* orthorhombic La3NS3 (space group Pnma, No. 62): r2SCAN meta-GGA C11 62.1 GPa, C12 52.6 GPa, C13 25.1 GPa, C22 131 GPa, C23 46.8 GPa, C33 93.8 GPa
* non-crystalline Al0.4O0.6, As_O defect, mean value for the sites sampled: HSE06 hybrid DFT (remark: this method failed its lab check; a learned potential made the glass) effective electron–electron correlation energy U (charge state 0) 0.18 eV
* monoclinic Mg3Se2S (space group Cc, No. 9), V_S defect: r2SCAN+rVV10 with HSE06 band edges (+2/+1) charge transition level above the VBM 1.87 eV, (+2/+1) charge transition level below the CBM 1.98 eV, (+1/0) charge transition level above the VBM 1.95 eV, (+1/0) charge transition level below the CBM 1.90 eV
* orthorhombic ZrS2O8 (space group Pnma, No. 62): r2SCAN shifted to the HSE06 gap static refractive index n(0) 1.78, optical dielectric constant 3.16, index of refraction at 589 nm 1.80, double refraction at long wavelengths 0.024, birefringence at a wavelength of 589 nm 0.026, Abbe number 45
* rhombohedral intermetallic Ni2RhAl4 (space group R-3m, No. 166): r2SCAN meta-GGA calculated Eg 0.0 eV
* La2CuSn3 (space group Cm): r2SCAN meta-GGA EFG Vzz (Cu) 1.93 ×10²¹ V/m², ηQ(Cu) 0.04, size of the Cu NMR quadrupolar coupling CQ 10.2 MHz, position of the highest-frequency peak in the copper NQR spectrum 5.13 MHz
* orthorhombic intermetallic LiPtZn3 (space group Cmcm, No. 63), (130) face: r2SCAN meta-GGA workfunction 3.4 eV
* tetragonal SnO, (F_O–Y_Sn) defect complex: HSE06 hybrid DFT (remark: F_O–Y_Sn(0) has rearranged away from the named sites) metastable (+1/0) charge transition level above the VBM 0.23 eV, metastable (+1/0) charge transition level below the CBM 0.39 eV